At the DFT (r2SCAN) level, AuRh2Sr6 (P-31m, No. 162) shows a density of states at the Fermi level of 0.60 per eV per atom.
According to DFT (r2SCAN), IrRhW2 (Pmmm, No. 47) has a density of states at the Fermi level of 0.41 per eV per atom.
At the DFT (r2SCAN) level, AgPdBa2 (P21/m, No. 11) shows a density of states at the Fermi level of 0.61 per eV per atom.
At the DFT (r2SCAN) level, U2MnN3 (Immm, No. 71) shows a density of states at the Fermi level of 0.53 per eV per atom.
According to DFT (r2SCAN), Bi2SnRh3 (Cmcm, No. 63) has a density of states at the Fermi level of 0.48 per eV per atom.
At the DFT (r2SCAN) level, BiMg3Y4 (R-3m, No. 166) shows a density of states at the Fermi level of 0.70 per eV per atom.
According to DFT (r2SCAN), SnIrNi14 (Amm2, No. 38) has a density of states at the Fermi level of 1.11 per eV per atom.
At the DFT (r2SCAN) level, Sc3PTe (P21/m, No. 11) shows a density of states at the Fermi level of 0.53 per eV per atom.